First-principles data

The (11-20) surface of Sr3MgIrO6 in R-3c (ending in 2 Sr over 2 O) was studied in r2SCAN meta-GGA, where its tensile surface stress averaged over directions equals 1.2 N/m. A (110)-oriented surface of tetragonal KV₄O₈ in #87 (terminated by half a layer of K, with O beneath) was studied in r2SCAN meta-GGA, where its tensile surface stress averaged over directions equals 0.9 N/m. Within r2SCAN meta-GGA, a (111)-oriented surface of cubic HoIn₃ in #221 (HoIn₃-terminated, with HoIn₃ beneath) is found to have a tensile surface stress averaged over directions of 2.1 N/m. Within r2SCAN meta-GGA, a (110)-oriented surface of monoclinic Sr₂(O₂)F₂ in #12 (SrF-terminated, with O beneath) is found to have a tensile surface stress averaged over directions of 1.5 N/m. The (211) surface of Cr3Ge in Pm-3n (ending in Cr over CrGe) was studied in r2SCAN meta-GGA, where its tensile surface stress averaged over directions equals -0.7 N/m. Within r2SCAN meta-GGA, a (110)-oriented surface of antiperovskite Mn₃AgN in #221 (terminated by half a layer of MnAgN, with 2 Mn beneath) is found to have a tensile surface stress averaged over directions of 0.7 N/m. Within r2SCAN meta-GGA, the (101) surface of Ti4N5 in I4/m (ending in N over Ti, N and Ti) is found to have a tensile surface stress averaged over directions of -2.5 N/m. The (100) surface of AgC6F5 in Cmcm (ending in 2 F over 2 C) was studied in r2SCAN+rVV10, where its tensile surface stress averaged over directions equals 0.1 N/m. Within r2SCAN+rVV10, a (201̄)-oriented surface of monoclinic antimony telluride in #12 (Te-terminated, with Sb beneath) is found to have a tensile surface stress averaged over directions of -0.1 N/m.